Computed values

Ni₃Fe₂VO₈ (space group #166) / PBE+U / net spin moment 0.2 Bohr magnetons per atom
orthorhombic plumbous oxide, free holes / HSE06 + spin-orbit coupling / Seebeck coefficient at 600 K and a carrier concentration of 1e+18 cm⁻³ 806 uV/K / Seebeck coefficient at 600 K and a carrier concentration of 1e+19 cm⁻³ 608 uV/K / Seebeck coefficient at 600 K and a carrier concentration of 1e+20 cm⁻³ 410 uV/K / Seebeck coefficient at 600 K and a carrier concentration of 1e+21 cm⁻³ 214 uV/K
NiCuAl (space group #63) / LDA / computed Eg 0.0 eV
BaAg₅(112̄1) surface (space group #191) / r²SCAN / work function Φ 3.2 eV